Computed values

| crystal | space group | system | functional | remark | result |
|---|---|---|---|---|---|
| KFe4HC13O13 | Cc | - | r2SCAN+rVV10 shifted to the HSE06 gap | - | real part of the refractive index for E ∥ c at 589 nm 2.05; refractive index n along [010] at λ = 589 nm 2.11; refractive index na at 589 nm 2.27 |
| AgAlSiO4 | I-4 | - | DFT (r2SCAN) | - | highest linear electro-optical (Pockels) coefficient 2.11 pm/V; maximum n³r 10.1 pm/V; maximum electro-optic figure of merit n³r/ε (ε along the field) 1.49 pm/V |
| amorphous Nb2O5 | - | electrons trapped by the film itself, mean over sites | DFT (r2SCAN) | the same calculation in HSE06 failed its lab check; a learned potential made the glass | acceptor level (0/-) above Ev 3.15 eV; double acceptor level (-/2-) above Ev 3.24 eV; transition level (0/2-) above Ev 3.20 eV |
| Ga7AlO12 | P-1 | Al vacancy (VAl) | r2SCAN with HSE06 band edges | - | triple acceptor level (2-/3-) above Ev 2.61 eV; triple acceptor level (2-/3-) below Ec 1.76 eV |
| TiSiO4 | Cmmm | - | revTPSS | - | mh* (harmonic average over directions) 1.748 m_0 |
| Fe9Ge | C2/m | NM calculation | DFT (r2SCAN) | doubtful: it includes the strain energy of another functional's geometry | energy relative to the ferromagnetically initialized state 807.5 meV per Fe atom |
| NH4PO2N2H4 | P21/c | - | r2SCAN+rVV10 | - | conduction-band effective mass 3° off the bc-plane normal 0.49 m_0; effective electron mass in the b direction 0.52 m_0; me* (3° from [001]) 0.54 m_0 |
| SrCaGe(001) [Pnma] with an AuBr(001) [P42/ncm] overlayer | - | - | r2SCAN+rVV10 with HSE06 band edges | - | valence band offset (AuBr relative to SrCaGe) -0.287 eV; conduction band offset (AuBr relative to SrCaGe) 1.36 eV |